Calculated properties

Cr$_{5}$P$_{3}$ (space group No. 193)
functional: r²SCAN
EFG tensor eigenvalue V$_{zz}$ for P: 4.78 ×10²¹ V/m²
η of the EFG at P: 0.07

PbInPuBr$_{6}$ (space group No. 163)
functional: r2SCAN+U
EFG tensor eigenvalue V$_{zz}$ for Pb: 3.07 ×10²¹ V/m²
η of the EFG at Pb: 0.12
EFG tensor eigenvalue V$_{zz}$ for In: 0.39 ×10²¹ V/m²
η of the EFG at In: 0.78
magnitude of C$_{Q}$(In): 7.21 MHz
highest ν$_{NQR}$(In): 1.14 MHz

CsBiMgTe$_{3}$ (space group No. 11)
functional: r2SCAN+rVV10
EFG tensor eigenvalue V$_{zz}$ for Cs: -3.26 ×10²¹ V/m²
η of the EFG at Cs: 0.73
magnitude of C$_{Q}$(Cs): 0.270 MHz
highest ν$_{NQR}$(Cs): 0.055 MHz
EFG tensor eigenvalue V$_{zz}$ for Bi: -9.18 ×10²¹ V/m²
η of the EFG at Bi: 0.01

LaNi$_{2}$Au$_{3}$ (space group No. 44)
functional: r²SCAN
EFG tensor eigenvalue V$_{zz}$ for La: -2.13 ×10²¹ V/m²
magnitude of C$_{Q}$(La): 10.6 MHz
highest ν$_{NQR}$(La): 2.25 MHz
EFG tensor eigenvalue V$_{zz}$ for Ni: -1.31 ×10²¹ V/m²
η of the EFG at Ni: 0.35

Ba$_{2}$Sr$_{2}$La$_{2}$Cu$_{6}$O$_{13}$ (space group No. 42)
functional: r2SCAN+U
EFG tensor eigenvalue V$_{zz}$ for Ba: 11.0 ×10²¹ V/m²
η of the EFG at Ba: 0.08
magnitude of C$_{Q}$(Ba): 62.9 MHz
highest ν$_{NQR}$(Ba): 31.5 MHz
EFG tensor eigenvalue V$_{zz}$ for Sr: -5.61 ×10²¹ V/m²
η of the EFG at Sr: 0.60

KCuP$_{2}$Se$_{5}$ (space group No. 14)
functional: r2SCAN+rVV10
EFG tensor eigenvalue V$_{zz}$ for K: -0.69 ×10²¹ V/m²
η of the EFG at K: 0.43
magnitude of C$_{Q}$(K): 1.00 MHz
highest ν$_{NQR}$(K): 0.516 MHz
EFG tensor eigenvalue V$_{zz}$ for Cu: 1.72 ×10²¹ V/m²
η of the EFG at Cu: 0.92

ZrRhPd (space group No. 65)
functional: r²SCAN
EFG tensor eigenvalue V$_{zz}$ for Zr: -2.29 ×10²¹ V/m²
η of the EFG at Zr: 0.94
magnitude of C$_{Q}$(Zr): 9.74 MHz
highest ν$_{NQR}$(Zr): 2.60 MHz
EFG tensor eigenvalue V$_{zz}$ for Rh: -7.68 ×10²¹ V/m²
η of the EFG at Rh: 0.47

Ni$_{2}$Cu$_{3}$Al$_{3}$ (space group No. 189)
functional: r²SCAN
EFG tensor eigenvalue V$_{zz}$ for Ni: -0.67 ×10²¹ V/m²
η of the EFG at Ni: 0.00
magnitude of C$_{Q}$(Ni): 2.63 MHz
highest ν$_{NQR}$(Ni): 1.32 MHz
EFG tensor eigenvalue V$_{zz}$ for Cu: 2.80 ×10²¹ V/m²
η of the EFG at Cu: 0.11

Y$_{3}$Mg$_{3}$Ir$_{2}$Ga (space group No. 189)
functional: r²SCAN
EFG tensor eigenvalue V$_{zz}$ for Y: 5.36 ×10²¹ V/m²
η of the EFG at Y: 0.92
EFG tensor eigenvalue V$_{zz}$ for Mg: -0.60 ×10²¹ V/m²
η of the EFG at Mg: 0.67
magnitude of C$_{Q}$(Mg): 2.88 MHz
highest ν$_{NQR}$(Mg): 0.806 MHz

K$_{3}$ScS$_{3}$ (space group No. 12)
functional: r2SCAN+rVV10
EFG tensor eigenvalue V$_{zz}$ for Sc: 3.68 ×10²¹ V/m²
η of the EFG at Sc: 0.08
magnitude of C$_{Q}$(Sc): 19.6 MHz
highest ν$_{NQR}$(Sc): 4.19 MHz

Hf3Zn3Al (space group Imm2)
functional: r²SCAN
EFG tensor eigenvalue V$_{zz}$ for Al: 2.02 ×10²¹ V/m²
η of the EFG at Al: 0.09
magnitude of C$_{Q}$(Al): 7.15 MHz
highest ν$_{NQR}$(Al): 2.14 MHz

Sr$_{3}$AgAl$_{3}$Ge$_{2}$ (space group No. 189)
functional: r²SCAN
EFG tensor eigenvalue V$_{zz}$ for Al: -1.35 ×10²¹ V/m²
η of the EFG at Al: 0.07
magnitude of C$_{Q}$(Al): 4.80 MHz
highest ν$_{NQR}$(Al): 1.44 MHz
EFG tensor eigenvalue V$_{zz}$ for Ge: -16.7 ×10²¹ V/m²
η of the EFG at Ge: 0.00